BeAl2GeN4 (I-4, no. 82)
functional: DD-RSH-CAM with spin-orbit coupling
calculated excess of the least direct gap over the band gap by DD-RSH-CAM: 0.00 eV

Ca4Al2Si2O11 (R-3c, no. 167)
functional: DD-RSH-CAM
calculated excess of the least direct gap over the band gap by DD-RSH-CAM: 0.08 eV

Ca2ZnP2 (Cmc21, no. 36)
functional: DD-RSH-CAM with spin-orbit coupling
calculated excess of the least direct gap over the band gap by DD-RSH-CAM: 0.31 eV

Ca4Te3S (P-4m2)
functional: DD-RSH-CAM with spin-orbit coupling
calculated excess of the least direct gap over the band gap by DD-RSH-CAM: 0.00 eV